First-principles data

Crystal  Symmetry  Case  Functional  Result
RhAsS  P213  -  r²SCAN  linear pressure coefficient of E_g 20.5 meV/GPa; calculated band gap volume deformation potential -3.19 eV; calculated slope of the minimum direct gap vs. ln(V/V_0) -1.90 eV; K 155 GPa
AgIn5Se8  P-42m  hydrogen interstitial  DD-RSH-CAM  charge-state transition level (0/+) referenced to the VBM 1.49 eV; charge-state transition level (0/+) under the CBM 0.02 eV
BaPt5Ge2  Immm  -  r²SCAN  shortest Pt–Ge bond length 2.45 Å; shortest Ba–Ge bond length 3.27 Å
Co3O5F  P2/m  -  r²SCAN+U  logarithmic volume derivative of the magnetic moment 2.58; K 193 GPa
KCdCo2Cl8  P-1  -  r²SCAN+U+rVV10  calculated smallest valence-to-conduction band separation at the same k-point 0.21 eV
ZnAlAsSe  R3m  -  r²SCAN  compression modulus 70 GPa
BaCa2Ti2O7  I4/mmm  -  r²SCAN  formation enthalpy -3.4 eV per atom
Sr2Ni2GaGe  P4mm  -  optB86b-vdW  cell volume per atom 22 Å³/atom